First-principles data

| compound | symmetry | functional | result |
|---|---|---|---|
| rhombohedral Hg3SnSeTe3 | R3m | MACE-MPA-0 (machine-learned potential) | volume of the conventional unit cell (hexagonal axes, Z = 3) 692.5 Å³ |
| rhombohedral Lu4O5F2 | R-3m | HSE06 | cell volume (hexagonal axes) 416.8 Å³; number of atoms in the cell 33 |
| cubic PoTeSe | P2_13 | rev-vdW-DF2 | volume of the unit cell 392.6 Å³; number of atoms in the cell 12 |
| rhombohedral Li2Mn3GaO8 | R-3m | PBEsol | cell volume (hexagonal axes, 42 atoms) 402.1 Å³ |